## Sc4CoNi2Rh in R-3m, No. 166
r²SCAN results
asymmetry parameter of the electric field gradient at Rh: 0.00

## SrNiRuP2 in I-4m2, No. 119
r²SCAN results
asymmetry parameter of the electric field gradient at Ru: 0.00
abs(CQ) for Ru: 8.08 MHz
highest-frequency Ru NQR line: 2.43 MHz
P-site Vzz: 1.79 ×10²¹ V/m²
asymmetry parameter of the electric field gradient at P: 0.32

## Ba3Sr2Ag2 in C2/m
r²SCAN results
asymmetry parameter of the electric field gradient at Sr: 0.05
asymmetry parameter of the electric field gradient at Ag: 0.57

## spinel calcium chromite
r2SCAN+U results
asymmetry parameter of the electric field gradient at O: 0.00
abs(CQ) for O: 2.73 MHz
highest-frequency O NQR line: 0.820 MHz

## CaLa2Y2 in P4/mbm, No. 127
r²SCAN results
asymmetry parameter of the electric field gradient at Ca: 0.00
asymmetry parameter of the electric field gradient at La: 0.15

## CsLiPbCl6 in P312, No. 149
r2SCAN+rVV10 results
asymmetry parameter of the electric field gradient at Pb: 0.00
Cl-site Vzz: 18.4 ×10²¹ V/m²
asymmetry parameter of the electric field gradient at Cl: 0.17
abs(CQ) for Cl: 36.3 MHz
highest-frequency Cl NQR line: 18.2 MHz

## Cu2ZnNiTe4 in I-42m, No. 121
r2SCAN+rVV10 results
asymmetry parameter of the electric field gradient at Te: 0.16

## Fe2CoPt5 in Pbam, No. 55
r²SCAN results
asymmetry parameter of the electric field gradient at Fe: 0.96
Co-site Vzz: -3.09 ×10²¹ V/m²
asymmetry parameter of the electric field gradient at Co: 0.19
abs(CQ) for Co: 31.4 MHz
highest-frequency Co NQR line: 6.70 MHz

## HfZrMoPt in P4mm, No. 99
r²SCAN results
asymmetry parameter of the electric field gradient at Hf: 0.00
Zr-site Vzz: 2.84 ×10²¹ V/m²
asymmetry parameter of the electric field gradient at Zr: 0.00

## Cu2NiBS4 in I-4, No. 82
r²SCAN results
asymmetry parameter of the electric field gradient at S: 0.36
abs(CQ) for S: 12.0 MHz
highest-frequency S NQR line: 6.13 MHz

## Ba6PtP2 in C2/m
r2SCAN+rVV10 results
asymmetry parameter of the electric field gradient at P: 0.14

## HfIrPdZn in I-4m2, No. 119
r²SCAN results
asymmetry parameter of the electric field gradient at Hf: 0.00
Pd-site Vzz: 4.31 ×10²¹ V/m²
asymmetry parameter of the electric field gradient at Pd: 0.00

## LaMnSi in P4/nmm, No. 129
r²SCAN results
asymmetry parameter of the electric field gradient at Si: 0.00